crystal  symmetry  theory  incompressibility [GPa]
MnTa2S6  C2/m  r²SCAN+rVV10  46